Calculated properties

crystal	functional	remark	specific mass [g/cm3]
amorphous Sn72Al28 oxide	r2SCAN+rVV10	a learned potential made the glass	5.87